Computed values

[DFT-HSE06] SrCO3 (R32): unit-cell volume (hexagonal axes) = 219.3 Å³, number of formula units Z = 3